Computed values

| Formula | Space group | Method | ε_2^inter(0.5 eV) | ε_2^inter(0.75 eV) | ε_2^inter(1 eV) | ε_2^inter(1.25 eV) | ε_2^inter(1.5 eV) | ε_2^inter(2 eV) |
|---|---|---|---|---|---|---|---|---|
| La3YCo | C2/m | r²SCAN | 64 | 46 | 37 | 31 | 26 | 23 |